Calculated properties

| Formula | Space group | Case | Theory | Remark | Result |
|---|---|---|---|---|---|
| V3Mo2Rh | No. 123 | - | SG4 | - | density of states within about 0.2 eV of the Fermi level 0.846 states/eV per atom |
| EuHgPb(10-10) slab | No. 186 | 12.9 Å thick | HSE06 | doubtful | density of states within about 0.2 eV of the Fermi level 0.301 states/eV per atom |
| Cu2Sb2Se5 | No. 12 | 2D sheet, 2-layer stack | rVV10 | - | density of states within about 0.2 eV of the Fermi level 0.588 states/eV per atom |
| In2GaS | No. 63 | -1% (010) biaxial strain | HSE06 | - | density of states within about 0.2 eV of the Fermi level 0.283 states/eV per atom; mean in-plane stress, positive in tension -1.025 GPa |
| Ba2ZnCd3Ge4 | No. 21 | lattice parameters set to Ba2MgCd3Ge4 values | vdW-DF3-opt1 | doubtful | density of states within about 0.2 eV of the Fermi level 0.385 states/eV per atom |
| Ta3Mo3Sb2 | No. 155 | lattice parameters set to V3Mo3Sb2 values | HSE06 | - | density of states within about 0.2 eV of the Fermi level 0.347 states/eV per atom |
| CuZn5 | Cmmm | on the lattice of AgZn5 | WC | - | density of states within about 0.2 eV of the Fermi level 0.313 states/eV per atom |
| Li4IrAuIn2 | No. 187 | - | HSE06 | doubtful | density of states within about 0.2 eV of the Fermi level 0.339 states/eV per atom |
| HfPd2Cu | No. 123 | - | HSE06 | - | density of states within about 0.2 eV of the Fermi level 0.537 states/eV per atom; mean Fermi velocity 4.417 10⁵ m/s |
| antiperovskite La3InN | - | - | vdW-DF-cx | - | density of states within about 0.2 eV of the Fermi level 0.526 states/eV per atom |
| TaNbCo4Mo2 | P-4m2 | - | PBEsol | - | density of states within about 0.2 eV of the Fermi level 1.310 states/eV per atom |
| Co3AgCu4 | No. 10 | - | r²SCAN | - | density of states within about 0.2 eV of the Fermi level 0.533 states/eV per atom; spin polarisation near the Fermi level -50.55 %; largest spin moment on one atom 1.900 μB |
| Au4AgAl | No. 12 | - | PBEsol | - | density of states within about 0.2 eV of the Fermi level 0.309 states/eV per atom |
| Nb2CSb | P63/mmc | on the lattice of Hf2CSb | HSE06 | - | density of states within about 0.2 eV of the Fermi level 0.571 states/eV per atom |
| Sc6ZnSe5(010) slab | No. 12 | 17.2 Å thick | PBEsol | - | density of states within about 0.2 eV of the Fermi level 0.471 states/eV per atom |
| Mg3Pt3Ge | No. 166 | - | optB86b-vdW | - | density of states within about 0.2 eV of the Fermi level 0.415 states/eV per atom |
| Mo4Si2CN | No. 164 | - | HSE06 | - | density of states within about 0.2 eV of the Fermi level 0.560 states/eV per atom |
| Ti3Nb2C4 | No. 12 | - | PBEsol | - | density of states within about 0.2 eV of the Fermi level 0.352 states/eV per atom |
| Rh2Sn3Pb | No. 42 | - | HSE06 | - | density of states within about 0.2 eV of the Fermi level 0.317 states/eV per atom; shear modulus (Hill average) 49.14 GPa; Young's modulus (Hill average) 129.5 GPa; Poisson's ratio (Hill average) 0.317; longitudinal speed of sound in a polycrystal 4.155 km/s; transverse speed of sound in a polycrystal 2.149 km/s |
| PdNi2InSb | No. 156 | - | PBEsol | - | density of states within about 0.2 eV of the Fermi level 0.534 states/eV per atom; shear modulus (Hill average) 50.77 GPa; Young's modulus (Hill average) 136.0 GPa; elastic constant C11 216.0 GPa; elastic constant C12 139.0 GPa; elastic constant C13 80.91 GPa |
| TaAs2 | - | (101)-oriented film, ~10 Å thick | PBEsol | - | density of states within about 0.2 eV of the Fermi level 0.479 states/eV per atom |
| Hf3Zr3RuBi2 | No. 189 | - | TPSS | - | density of states within about 0.2 eV of the Fermi level 0.946 states/eV per atom |
| In3BP4 | Imm2 | -2.4% biaxial strain in the (001) plane | r²SCAN | - | density of states within about 0.2 eV of the Fermi level 0.091 states/eV per atom; energy relative to the unstrained cell 7.896 meV/atom; mean in-plane stress, positive in tension -2.187 GPa |
| BaRu2SiP | No. 107 | - | HSE06 | - | density of states within about 0.2 eV of the Fermi level 0.304 states/eV per atom |